Simulation summary

We ran r2SCAN with HSE06 band edges on substitutional beryllium on the boron site in B2 In1 O6 Sc1 (R-3, rhombohedral) (remark: further charges may be stable) and found that its zero phonon line (electron capture at charge 0) is 4.51 eV, its relaxation energy (electron capture at charge 0) is 1.27 eV, its mean phonon energy (electron capture at charge 0) is 70 meV, its lower bound on the Huang Rhys factor (electron capture at charge 0) is 18.2, its classical barrier to nonradiative capture (electron capture at charge 0) is 2.09 eV and its emission peak if radiative (electron capture at charge 0) is 3.25 eV. When substitutional tungsten on the tantalum site in Li2 Nb1 O6 Ta1 (R3, rhombohedral) is calculated with r2SCAN with HSE06 band edges (remark: further charges may be stable), the zero phonon line (hole capture at charge 0) is 4.17 eV, the relaxation energy (hole capture at charge 0) is 0.74 eV, the mean phonon energy (hole capture at charge 0) is 74 meV, the lower bound on the Huang Rhys factor (hole capture at charge 0) is 10.0, the classical barrier to nonradiative capture (hole capture at charge 0) is 3.96 eV and the emission peak if radiative (hole capture at charge 0) is 3.43 eV. When a native aluminum interstitial in YAP (yttrium orthoaluminate) is calculated with r2SCAN with HSE06 band edges (remark: further charges may be stable), the zero phonon line (hole capture at charge +2) is 4.70 eV, the relaxation energy (hole capture at charge +2) is 1.90 eV, the emission peak if radiative (hole capture at charge +2) is 2.80 eV and the emission width at 300 K (hole capture at charge +2) is 0.83 eV. We ran r2SCAN with HSE06 band edges on substitutional vanadium on the hafnium site in Cu1 Hf2 La1 N4 (Cmcm, orthorhombic) and found that its zero phonon line (hole capture at charge 0) is 0.59 eV, its relaxation energy (hole capture at charge 0) is 0.57 eV, its mean phonon energy (hole capture at charge 0) is 45 meV, its lower bound on the Huang Rhys factor (hole capture at charge 0) is 12.8 and its classical barrier to nonradiative capture (hole capture at charge 0) is 0.00 eV. We ran r2SCAN with HSE06 band edges on antisite sulfur on the gallium sublattice in orthorhombic silver thiogallate and found that its zero phonon line (electron capture at charge 0) is 1.30 eV, its relaxation energy (electron capture at charge 0) is 0.48 eV, its mean phonon energy (electron capture at charge 0) is 25 meV, its classical barrier to nonradiative capture (electron capture at charge 0) is 0.35 eV, its emission peak if radiative (electron capture at charge 0) is 0.82 eV and its emission width at 300 K (electron capture at charge 0) is 0.39 eV. When antisite oxygen on the fluorine sublattice in B3 Ca5 F1 O9 (Cm, monoclinic) is calculated with r2SCAN with HSE06 band edges (remark: further charges may be stable), the zero phonon line (electron capture at charge 0) is 4.25 eV, the relaxation energy (electron capture at charge 0) is 1.42 eV, the mean phonon energy (electron capture at charge 0) is 50 meV, the lower bound on the Huang Rhys factor (electron capture at charge 0) is 28.8, the classical barrier to nonradiative capture (electron capture at charge 0) is 1.40 eV and the emission peak if radiative (electron capture at charge 0) is 2.83 eV. We ran HSE06 on Mg on Al's site in MgAl2O4 spinel (Fd-3m) (remark: further charges may be stable) and found that its zero phonon line (electron capture at charge 0) is 6.41 eV, its relaxation energy (electron capture at charge 0) is 1.28 eV, its mean phonon energy (electron capture at charge 0) is 73 meV, its lower bound on the Huang Rhys factor (electron capture at charge 0) is 17.5, its classical barrier to nonradiative capture (electron capture at charge 0) is 5.16 eV and its emission peak if radiative (electron capture at charge 0) is 5.13 eV. We ran r2SCAN with HSE06 band edges on substitutional nitrogen on the oxygen site in titania(B) (4i position, fractional coordinates 0.26, 0, 0.15) and found that its zero phonon line (electron capture at charge 0) is 2.85 eV, its relaxation energy (electron capture at charge 0) is 1.06 eV, its mean phonon energy (electron capture at charge 0) is 69 meV, its lower bound on the Huang Rhys factor (electron capture at charge 0) is 15.3 and its emission peak if radiative (electron capture at charge 0) is 1.79 eV. We ran r2SCAN with HSE06 band edges on substitutional aluminum on the zirconium site in Ca1 O12 S3 Zr1 (R3c, rhombohedral) and found that its zero phonon line (electron capture at charge 0) is 3.83 eV, its relaxation energy (electron capture at charge 0) is 1.55 eV, its mean phonon energy (electron capture at charge 0) is 84 meV, its lower bound on the Huang Rhys factor (electron capture at charge 0) is 18.4, its classical barrier to nonradiative capture (electron capture at charge 0) is 0.84 eV and its emission peak if radiative (electron capture at charge 0) is 2.28 eV. When a vacancy in diamond (carbon) is calculated with r2SCAN with HSE06 band edges, the zero phonon line (electron capture at charge 0) is 3.22 eV and the mean phonon energy (electron capture at charge 0) is 121 meV. We ran r2SCAN+rVV10 with HSE06 band edges on substitutional neodymium on the copper site in I-copper tungsten sulfide (I-42m, tetragonal) (remark: further charges may be stable) and found that its zero phonon line (electron capture at charge +2) is 1.26 eV, its relaxation energy (electron capture at charge +2) is 0.18 eV, its emission peak if radiative (electron capture at charge +2) is 1.08 eV and its emission width at 300 K (electron capture at charge +2) is 0.24 eV. When a zinc monovacancy in N3 V1 Zn2 (Cmc21, orthorhombic) is calculated with r2SCAN with HSE06 band edges (remark: further charges may be stable), the zero phonon line (electron capture at charge +3) is 1.46 eV, the relaxation energy (electron capture at charge +3) is 0.31 eV, the mean phonon energy (electron capture at charge +3) is 88 meV, the classical barrier to nonradiative capture (electron capture at charge +3) is 1.07 eV, the emission peak if radiative (electron capture at charge +3) is 1.15 eV and the emission width at 300 K (electron capture at charge +3) is 0.40 eV.